First-principles data

| compound | space group | case | theory | remark | result | lab value |
|---|---|---|---|---|---|---|
| SiV5 | Cmmm, no. 65 | - | PBEsol+DMFT | - | electronic heat capacity coefficient 17.724 mJ/(mol K²) | - |
| MoFe2Pt3 | P4/mmm | - | DFT (r2SCAN) | - | ΔE_hull 12 meV per atom; cohesive energy E_c 5.66 eV atom⁻¹; density of states at the Fermi level 0.53 per eV per atom; bare electronic specific heat coefficient γ 7.50 mJ/(mol K²); mass density 15.34 g/cc; formation energy with SOC -0.321 eV atom⁻¹ | - |
| Co5Cr | - | (100) slab, about 7 Å thick ({110} on the underlying cubic axes) | PBEsol+DMFT | - | electronic heat capacity coefficient 67.56 mJ/(mol K²) | - |
| low-temperature La2O6W | - | - | DFT (r2SCAN) | - | vibrational contribution to the entropy at 50 K 20.7 J/(mol K); vibrational contribution to the entropy at 100 K 61.2 J/(mol K); vibrational contribution to the entropy at 200 K 141.3 J/(mol K); vibrational contribution to the entropy at 298 K 206.1 J/(mol K); vibrational contribution to the entropy at 600 K 342.9 J/(mol K); vibrational contribution to the entropy at 1000 K 452.7 J/(mol K) | La2O6W (phase not stated): standard entropy 192 J/(mol K) |
| CrHfP | Pnma, no. 62 | (001) slab, 14.9 Å film | PBEsol+DMFT | - | electronic heat capacity coefficient 13.086 mJ/(mol K²) | - |
| CaMg2Zn3 | P63/mmc, no. 194 | - | DFT (r2SCAN) | - | ΔE_hull 64 meV per atom; cohesive energy E_c 1.80 eV atom⁻¹; density of states at the Fermi level 0.38 per eV per atom; bare electronic specific heat coefficient γ 5.34 mJ/(mol K²); mass density 3.95 g/cc | - |
| Ir2LaSb2 | P4/nmm, no. 129 | - | DFT (r2SCAN) | - | ΔE_hull 21 meV per atom; cohesive energy E_c 5.41 eV atom⁻¹; density of states at the Fermi level 0.58 per eV per atom; bare electronic specific heat coefficient γ 6.80 mJ/(mol K²); mass density 11.62 g/cc; formation energy with SOC -0.732 eV atom⁻¹ | - |
| La3Re2O10 | C2/m | - | DFT (r2SCAN) | - | isochoric heat capacity C_V at T = 50 K 58 J/(mol K); isochoric heat capacity C_V at T = 100 K 132 J/(mol K); isochoric heat capacity C_V at T = 200 K 236 J/(mol K); isochoric heat capacity C_V at T = 298 K 292 J/(mol K); isochoric heat capacity C_V at T = 600 K 350 J/(mol K); isochoric heat capacity C_V at T = 1000 K 364 J/(mol K) | - |
| CeU3O8 | Cmmm | - | r2SCAN+U | - | ΔE_hull 0.0 meV per atom; density of states at the Fermi level 0.09 per eV per atom; bare electronic specific heat coefficient γ 2.5 mJ/(mol K²); mass density 9.93 g/cc | - |
| GeNi8V2 | C2/m, no. 12 | - | DFT (r2SCAN) | - | ΔE_hull 74 meV per atom; cohesive energy E_c 4.75 eV atom⁻¹; density of states at the Fermi level 0.79 per eV per atom; bare electronic specific heat coefficient γ 20.4 mJ/(mol K²); mass density 8.76 g/cc | - |
| AuGeLa4 | Pnma, no. 62 | - | DFT (r2SCAN) | - | ΔE_hull 37 meV per atom; cohesive energy E_c 4.50 eV atom⁻¹; density of states at the Fermi level 0.68 per eV per atom; bare electronic specific heat coefficient γ 9.66 mJ/(mol K²); mass density 7.52 g/cc; formation energy with SOC -0.677 eV atom⁻¹ | - |
| a-Sb20Te43Se37 | - | - | r2SCAN+rVV10 | a learned potential made the glass | vibrational entropy (300 K) 5.82 k_B per atom; energy of zero-point motion 19.0 meV per atom | - |